orthorhombic Ca5P3 [Pnma], (110) slab; r²SCAN+rVV10; γ_surf 0.90 J/m^2
monoclinic Sc2AsS [C2/m]; TPSS; theoretical electronic band gap 0.00 eV
ZnSnAs2 [R3m]; r²SCAN+rVV10; C_abs/V of a small sphere in water (400–700 nm) 6.6 μm²/μm³; C_abs/V of a small sphere in water (700–1350 nm) 2.4 μm²/μm³
orthorhombic Co6GaAl5 [Cmmm], (010) slab, Co2Al2-terminated, with Co2Al2 beneath; r2SCAN; vacuum work function 4.76 eV
C5H3BrOS [P21/c]; r²SCAN+rVV10; hole effective mass along the b axis 2.3 m₀; hole effective mass along the a axis 2.9 m₀; hole eff. mass (c direction) 43 m₀
L12 MnNi3 [Pm-3m], under uniaxial strain of -1% in the [001] direction; TM; DOS within ~0.2 eV of EF 0.757 states/eV per atom; ⟨vF⟩ 3.254 10⁵ m/s; degree of spin polarisation around EF 9.82 %; largest atomic spin magnetic moment 3.296 μB; strain energy per atom 0.571 meV/atom; axial stress under uniaxial loading (tensile positive) -1.393 GPa; vs expt.: unstrained MnNi3 (Pm-3m): ordered moment 3.18 μB (powder, for Mn, ordered, W = 0.905, neutron diffraction)
orthorhombic WRhPt [Imm2], (110) slab, 8.9 Å slab; BLYP; vacuum work function 4.52 eV
Pmmn CuTe(001) on P4/mmm MnAl(001); r²SCAN+rVV10; work of separation 1.56 J/m^2; shortest interfacial contact distance 2.65 Å; Φ(CuTe) − Φ(MnAl) 0.76 eV